crystal, space group, theory, lifetime of electrons at 2 eV by G0W0 [fs], inelastic mean free path of electrons at 2 eV by G0W0 [nm], inelastic mean free path of electrons at 5 eV by G0W0 [nm], lifetime of holes at 2 eV by G0W0 [fs], inelastic mean free path of holes at 2 eV by G0W0 [nm]
Rh2SnSb, Pmc21, G0W0@r2SCAN, 10.2, 6.6, 1.7, 7.0, 1.1